Calculated properties

Cd6TiO8 (space group Fm-3m)
functional: r²SCAN
volume of the conventional unit cell (Z = 4): 804.8 Å³

Sr4AlGa3Ge4 (space group P-6m2)
functional: PBEsol
volume of the unit cell: 292.0 Å³
number of formula units Z: 1

Hf2Ga2N (space group Pmmn)
functional: r²SCAN
volume of the unit cell (10 atoms): 153.8 Å³

SnWO5 (space group Pmn21)
functional: PBEsol
volume of the unit cell: 199.6 Å³
number of formula units Z: 2

Pb2SnS2Te (space group I4mm)
functional: PET-OMat-S (machine-learned potential)
volume of the unit cell: 368.9 Å³
number of atoms in the cell: 12

PdTe2Se3 (space group Pm)
functional: PBEsol
volume of the conventional unit cell: 144.7 Å³
number of formula units Z: 1

Hf2ZrSnSe8 (space group P1)
functional: PET-MAD-S 1.6 (machine-learned potential)
unit-cell volume: 280.8 Å³
number of atoms in the cell: 12
volume per atom: 23.40 Å³

AlPSiS (space group P3m1)
functional: r2SCAN+D3(BJ)
unit cell volume (Z = 1): 84.50 Å³